Calculated properties

At the DFT (PBEsol) level, TiBiSe2 (titanium bismuth selenide) in P-6m2, No. 187 shows a volume of the conventional unit cell (Z = 1) of 93.94 Å³.
At the PET-OMat-S (machine-learned potential) level, intermetallic Ru7Ag in Fmm2, No. 42 shows a unit cell volume of 454.1 Å³, a number of formula units Z of 4 and a volume per atom of 14.19 Å³.
According to DFT (r2SCAN), LuNb2B4 (lutetium niobium boride) in Immm, No. 71 has a volume of the unit cell (14 atoms) of 156.8 Å³ and a volume per atom of 11.20 Å³.
At the DFT (PBE) level, intermetallic Ag2Al3 in P-3m1, No. 164 shows a volume of the unit cell of 91.13 Å³ and a number of formula units Z of 1.